Computed values

* FeSc₃Ca in Pm3̄m, cubic: r²SCAN nearest-neighbour bond length d(Sc–Fe) 2.50 Å, nearest-neighbour bond length d(Ca–Sc) 3.54 Å
* Sn₂InAgBr₆ in R3, rhombohedral: r2SCAN+rVV10 nearest-neighbour bond length d(Sn–Br) 2.76 Å, nearest-neighbour bond length d(Ag–Br) 2.86 Å, nearest-neighbour bond length d(In–Br) 3.14 Å
* monoclinic FePO4 in P21/c: r2SCAN+U nearest-neighbour bond length d(P–O) 1.52 Å, nearest-neighbour bond length d(Fe–O) 1.87 Å
* Pt₂FrTe₃ in R3̄m, rhombohedral: r2SCAN+rVV10 nearest-neighbour bond length d(Pt–Te) 2.62 Å, nearest-neighbour bond length d(Fr–Pt) 3.59 Å
* GaYK₂I₆ in R3, rhombohedral: r2SCAN+rVV10 nearest-neighbour bond length d(Y–I) 3.02 Å, nearest-neighbour bond length d(Ga–I) 3.18 Å, nearest-neighbour bond length d(K–I) 3.46 Å
* Ir₃Sc in I4/mmm, tetragonal: r²SCAN nearest-neighbour bond length d(Sc–Ir) 2.72 Å, first-neighbor distance r(Ir–Ir) 2.75 Å
* HfTlSe₂F in P2₁/m, monoclinic: r2SCAN+rVV10 nearest-neighbour bond length d(Hf–F) 1.95 Å, nearest-neighbour bond length d(Hf–Se) 2.62 Å, nearest-neighbour bond length d(Tl–F) 2.84 Å
* PdNi₂F₆ in P4₂/mnm, tetragonal: r2SCAN+U nearest-neighbour bond length d(Ni–F) 2.01 Å, nearest-neighbour bond length d(Pd–F) 2.14 Å
* Cu₂Li₂NaO₄ in C2/m, monoclinic: r²SCAN nearest-neighbour bond length d(Cu–O) 1.87 Å, nearest-neighbour bond length d(Li–O) 1.88 Å, nearest-neighbour bond length d(Na–O) 2.33 Å
* CdBaRb₂F₆ in P2₁/c, monoclinic: r²SCAN nearest-neighbour bond length d(Cd–F) 2.24 Å, nearest-neighbour bond length d(Ba–F) 2.55 Å, nearest-neighbour bond length d(Rb–F) 2.80 Å
* ZnPdRu₂Sc₄ in R3̄m, rhombohedral: r²SCAN nearest-neighbour bond length d(Sc–Ru) 2.79 Å, nearest-neighbour bond length d(Sc–Pd) 2.80 Å, nearest-neighbour bond length d(Sc–Zn) 2.81 Å
* Ga₂YLa in P4/mmm, tetragonal: r²SCAN nearest-neighbour bond length d(Y–Ga) 3.08 Å, nearest-neighbour bond length d(La–Ga) 3.28 Å